Simulation summary

DFT-r2SCAN run on Ti₅Sn₃Se in P6₃/mcm, #193 finished: density = 6.77 g/cm³, energy above competing phases = 3 meV/atom, cohesive energy = 4.56 eV/atom, states at Fermi level = 0.55 per eV per atom
DFT-r2SCAN run on LuFe₅Al₇ in Imm2, #44 finished: density = 5.76 g/cm³, energy above competing phases = -3 meV/atom, cohesive energy = 4.42 eV/atom, states at Fermi level = 0.35 per eV per atom
DFT-r2SCAN run on Sr₃CaCu₂ in Pm, #6 finished: density = 3.27 g/cm³, energy above competing phases = 32 meV/atom, cohesive energy = 2.57 eV/atom, states at Fermi level = 0.83 per eV per atom
DFT-r2SCAN run on La₂Fe₂Co₁₂Zn₃ in R32, #155 finished: density = 8.22 g/cm³, energy above competing phases = 125 meV/atom, cohesive energy = 4.14 eV/atom, states at Fermi level = 0.81 per eV per atom
r²SCAN+U run on KCr₂F₆ in P1̄, #2 finished: density = 3.18 g/cm³, energy above competing phases = 10 meV/atom
r²SCAN+rVV10 run on EuHfO3 in Pm-3m finished: density = 9.11 g/cm³, energy above competing phases = 65 meV/atom, cohesive energy = 7.15 eV/atom
r²SCAN+rVV10 run on NiAs-type titanium(II) telluride in P6₃/mmc, #194 finished: density = 6.92 g/cm³, cohesive energy = 4.42 eV/atom
DFT-r2SCAN run on VMnRh₂ in Fm3̄m, #225 finished: density = 9.34 g/cm³, energy above competing phases = 6 meV/atom, cohesive energy = 5.12 eV/atom, states at Fermi level = 0.71 per eV per atom
DFT-PBE run on PtBeAl3 in P3m1 finished: density = 6.24 g/cm³, energy above competing phases = 150 meV/atom, cohesive energy = 4.31 eV/atom, states at Fermi level = 0.26 per eV per atom
r²SCAN+D4 run on (CNCl)(CCl₄) in P3m1, #156 finished: density = 1.63 g/cm³
DFT-r2SCAN run on CeRuRh₂B in P4/mmm, #123 finished: density = 10.28 g/cm³, energy above competing phases = 15 meV/atom, cohesive energy = 6.13 eV/atom, states at Fermi level = 0.64 per eV per atom
DFT-r2SCAN run on Dy3Y2Pd2Pb in I-42m finished: density = 8.69 g/cm³, energy above competing phases = 31 meV/atom, states at Fermi level = 0.87 per eV per atom
DFT-r2SCAN run on perovskite CuSeO3 in Pnma finished: density = 5.37 g/cm³, energy above competing phases = 16 meV/atom, cohesive energy = 3.76 eV/atom
r²SCAN+rVV10 run on LiZn₂AlTe₄ in I4̄2m, #121 finished: density = 4.88 g/cm³, energy above competing phases = 8 meV/atom, cohesive energy = 3.02 eV/atom
DFT-PBE run on Li₂SnF₆ (lithium hexafluorostannate) in Cmce, #64 finished: density = 3.07 g/cm³, energy above competing phases = 23 meV/atom, cohesive energy = 4.20 eV/atom
r²SCAN+rVV10 run on HoIBr₂ in C2/m, #12 finished: density = 5.10 g/cm³, energy above competing phases = 2 meV/atom
DFT-r2SCAN run on BaCr2P2 in I4/mmm finished: density = 4.90 g/cm³, energy above competing phases = -96 meV/atom, cohesive energy = 4.00 eV/atom, states at Fermi level = 0.52 per eV per atom
DFT-PBE run on KTh₂Te₆ in Amm2, #38 finished: density = 6.35 g/cm³, cohesive energy = 4.21 eV/atom, states at Fermi level = 0.10 per eV per atom
r²SCAN+rVV10 run on AgIBr in Cmce finished: density = 5.79 g/cm³, cohesive energy = 2.30 eV/atom
r²SCAN+U run on MnWICl₄ in C2, #5 finished: density = 3.76 g/cm³
DFT-r2SCAN run on Cu3Al4ZrO12 in Im-3 finished: density = 5.46 g/cm³, energy above competing phases = 62 meV/atom, cohesive energy = 5.68 eV/atom, states at Fermi level = 0.65 per eV per atom
DFT-PBE run on InHf₄S₈ in F4̄3m, #216 finished: density = 6.00 g/cm³, energy above competing phases = 102 meV/atom, cohesive energy = 5.39 eV/atom, states at Fermi level = 0.54 per eV per atom
r²SCAN+rVV10 run on H₃AsO₃ (arsenic trihydroxide) in R3, #146 finished: density = 2.68 g/cm³, energy above competing phases = 22 meV/atom, cohesive energy = 3.79 eV/atom
r²SCAN+rVV10 run on TlAsO₂ in C2/c, #15 finished: density = 6.95 g/cm³, energy above competing phases = 76 meV/atom, cohesive energy = 3.87 eV/atom
DFT-r2SCAN run on LiNiO₂ (lithium nickel dioxide) in C2/m, #12 finished: density = 4.89 g/cm³, energy above competing phases = 18 meV/atom, cohesive energy = 4.52 eV/atom, states at Fermi level = 0.14 per eV per atom [observed: LiNiO2 (layered, R-3m): density = 4.7 g/cm³]
r²SCAN+rVV10 run on Y(BH₄)Br₂ in Imm2, #44 finished: density = 3.25 g/cm³, energy above competing phases = 14 meV/atom, cohesive energy = 3.79 eV/atom
r²SCAN+U run on Na₂Fe₃F₈ in R3̄m, #166 finished: density = 3.43 g/cm³
DFT-PBEsol run on ScHf2Ti5N8 in I4/mmm finished: density = 7.74 g/cm³, states at Fermi level = 0.41 per eV per atom
DFT-r2SCAN run on HfPt₂CdSb₂ in I4̄2d, #122 finished: density = 11.71 g/cm³, cohesive energy = 4.72 eV/atom, states at Fermi level = 0.028 per eV per atom
DFT-PBEsol run on CdInGaTe₄ in I4̄, #82 finished: density = 5.867 g/cm³, mean distance to the nearest neighbour = 2.688 Å, lattice constant a = 6.124 Å, lattice constant c = 12.18 Å, mean distance from In to its 4 nearest neighbours = 2.816 Å, mean distance from Ga to its 4 nearest neighbours = 2.636 Å
r²SCAN+U+rVV10 run on FeTiF₈ in C2/m, #12 finished: density = 3.46 g/cm³, energy above competing phases = 30 meV/atom
DFT-PBE run on Mg₃GaBN₄ in P2/m, #10 finished: density = 3.12 g/cm³, energy above competing phases = 15 meV/atom, cohesive energy = 4.60 eV/atom